| compound | symmetry | case | functional | remark | result |
|---|---|---|---|---|---|
| fergusonite lutetium orthotantalate | No. 15 | Ti atom occupying a Ta lattice site | HSE06 hybrid DFT | further charges may be stable | charge-state transition level (−1/+1) referenced to the VBM 0.95 eV; charge-state transition level (−1/+1) under the CBM 4.77 eV; charge-state transition level (−2/−1) referenced to the VBM 4.94 eV; charge-state transition level (−2/−1) under the CBM 0.78 eV |
| baddeleyite (zirconium(IV) oxide) | - | Ga atom occupying a Zr lattice site complexed with a Ca atom occupying a Zr lattice site | HSE06 hybrid DFT | the host may rearrange around Ca_Zr–Ga_Zr(0); the host may rearrange around Ca_Zr–Ga_Zr(-1); a level of Ca_Zr–Ga_Zr may be missing | charge-state transition level (−1/0) referenced to the VBM 0.73 eV; charge-state transition level (−1/0) under the CBM 4.48 eV |
| CdInPS | No. 160 | O atom occupying a P lattice site | r2SCAN+rVV10 with HSE06 band edges | - | charge-state transition level (0/+1) referenced to the VBM 1.37 eV; charge-state transition level (0/+1) under the CBM 0.20 eV |
| dirhodium trioxide(II) | - | C atom occupying an O lattice site, 4c lattice site at (0, 0.55, 0.25) in reduced coordinates | r2SCAN with HSE06 band edges | further charges may be stable | charge-state transition level (−1/0) referenced to the VBM 1.47 eV; charge-state transition level (−1/0) under the CBM 1.07 eV; charge-state transition level (−2/−1) referenced to the VBM 1.67 eV; charge-state transition level (−2/−1) under the CBM 0.88 eV |
| ZnC2O4 | P21/c | S on O's site, site 4e at 0.2 0.2 0.82 | r2SCAN with HSE06 band edges | further charges may be stable | charge-state transition level (0/+1) referenced to the VBM 0.97 eV; charge-state transition level (0/+1) under the CBM 4.21 eV |
| bixbyite diindium trioxide | - | Mo atom occupying an In lattice site complexed with a Ga atom occupying an In lattice site | HSE06 hybrid DFT | - | charge-state transition level (+2/+3) referenced to the VBM 1.67 eV; charge-state transition level (+2/+3) under the CBM 0.93 eV; charge-state transition level (+1/+2) referenced to the VBM 2.46 eV; charge-state transition level (+1/+2) under the CBM 0.15 eV |
| SnGe₃O₈ | No. 71 | Al atom occupying a Ge lattice site, 4f site at (0.25, 0.5, 0) | r2SCAN with HSE06 band edges | further charges may be stable | charge-state transition level (−1/0) referenced to the VBM 0.86 eV; charge-state transition level (−1/0) under the CBM 2.41 eV |
| α-divanadium pentoxide | No. 59 | S atom occupying an O lattice site, site multiplicity 4, Wyckoff letter e, coordinates 0.25 0.1 0.49 | HSE06 hybrid DFT | further charges may be stable | charge-state transition level (0/+4) referenced to the VBM 2.38 eV; charge-state transition level (0/+4) under the CBM 0.99 eV |
| K₂Zr(BO₃)₂ | No. 166 | N atom occupying an O lattice site | r2SCAN with HSE06 band edges | - | charge-state transition level (−1/0) referenced to the VBM 2.38 eV; charge-state transition level (−1/0) under the CBM 2.92 eV |
| HfO₂ (hafnium(IV) oxide) | No. 29 | Pd interstitial | r2SCAN with HSE06 band edges | further charges may be stable | charge-state transition level (+2/+4) referenced to the VBM 1.20 eV; charge-state transition level (+2/+4) under the CBM 4.88 eV; charge-state transition level (+1/+2) referenced to the VBM 2.46 eV; charge-state transition level (+1/+2) under the CBM 3.62 eV; charge-state transition level (0/+1) referenced to the VBM 2.78 eV; charge-state transition level (0/+1) under the CBM 3.30 eV |
| Cu₂O (red copper oxide) | No. 224 | Zn atom occupying a Cu lattice site complexed with a Mg atom occupying a Cu lattice site | HSE06 hybrid DFT | the host may rearrange around Mg_Cu–Zn_Cu(+1) | charge-state transition level (+1/+2) referenced to the VBM 0.54 eV; charge-state transition level (+1/+2) under the CBM 1.49 eV |
| SrCuSb | P63/mmc | Sn on Sb's site | r2SCAN+rVV10 with HSE06 band edges | - | charge-state transition level (−1/0) referenced to the VBM 0.01 eV; charge-state transition level (−1/0) under the CBM 0.40 eV |
| AlN (aluminium nitride) | - | Y atom occupying an Al lattice site complexed with a Be atom occupying an Al lattice site | PBE0 | the host may rearrange around Be_Al–Y_Al(+1) | charge-state transition level (0/+1) referenced to the VBM 0.69 eV |
| TmPtSb | F-43m | C on Sb's site | HSE06 hybrid DFT | 4f levels left out | charge-state transition level (−1/0) referenced to the VBM 0.01 eV; charge-state transition level (−1/0) under the CBM 0.60 eV |
| BaCa(CO3)2 | P321 | F on O's site, site 6g at 0.18 0.65 0.18 | HSE06 hybrid DFT | - | charge-state transition level (−1/+1) referenced to the VBM 3.19 eV; charge-state transition level (−1/+1) under the CBM 2.91 eV |
| InAs (indium monoarsenide) | - | Bi atom occupying an In lattice site | r2SCAN+rVV10 with HSE06 band edges | further charges may be stable | charge-state transition level (+1/+2) referenced to the VBM 0.03 eV; charge-state transition level (+1/+2) under the CBM 0.39 eV |
| Mg₄TeSe₂S | No. 115 | S monovacancy | r2SCAN+rVV10 with HSE06 band edges | - | charge-state transition level (+1/+2) referenced to the VBM 1.12 eV; charge-state transition level (+1/+2) under the CBM 1.74 eV; charge-state transition level (0/+1) referenced to the VBM 1.20 eV; charge-state transition level (0/+1) under the CBM 1.66 eV |
| MgZnO₂ | No. 166 | O monovacancy | HSE06 hybrid DFT | further charges may be stable | charge-state transition level (+1/+2) referenced to the VBM 2.59 eV; charge-state transition level (+1/+2) under the CBM 1.88 eV; charge-state transition level (0/+1) referenced to the VBM 2.84 eV; charge-state transition level (0/+1) under the CBM 1.63 eV |
| ε-molybdic anhydride | - | Li interstitial | DD-RSH-CAM | further charges may be stable | charge-state transition level (0/+1) referenced to the VBM 3.64 eV; charge-state transition level (0/+1) under the CBM 1.03 eV |
| Li₃AlN₂ (lithium aluminum nitride) | No. 206 | N self-interstitial | HSE06 hybrid DFT | - | charge-state transition level (+1/+2) referenced to the VBM 0.41 eV; charge-state transition level (+1/+2) under the CBM 3.74 eV; charge-state transition level (0/+1) referenced to the VBM 1.46 eV; charge-state transition level (0/+1) under the CBM 2.69 eV; charge-state transition level (−1/0) referenced to the VBM 2.69 eV; charge-state transition level (−1/0) under the CBM 1.45 eV |
| ZnWO₃F₂ | No. 63 | vanadium atom occupying a Zn lattice site | r2SCAN with HSE06 band edges | - | charge-state transition level (+2/+3) referenced to the VBM 1.78 eV; charge-state transition level (+2/+3) under the CBM 3.26 eV; charge-state transition level (+1/+2) referenced to the VBM 2.74 eV; charge-state transition level (+1/+2) under the CBM 2.30 eV; charge-state transition level (0/+1) referenced to the VBM 3.91 eV; charge-state transition level (0/+1) under the CBM 1.13 eV |
| Ag₂O₃ (silver sesquioxide) | No. 43 | Ag monovacancy | HSE06 hybrid DFT | - | charge-state transition level (+1/+2) referenced to the VBM 0.05 eV; charge-state transition level (+1/+2) under the CBM 1.70 eV |
| Bi₃Ga₅O₁₂ | No. 230 | Ga antisite on the Bi site | DD-RSH-CAM | further charges may be stable | charge-state transition level (−2/0) referenced to the VBM 3.88 eV; charge-state transition level (−2/0) under the CBM 1.28 eV |
| Cd₂SnGeP₄ | No. 82 | Ge monovacancy | HSE06 hybrid DFT | further charges may be stable | charge-state transition level (0/+2) referenced to the VBM 0.32 eV; charge-state transition level (0/+2) under the CBM 1.08 eV |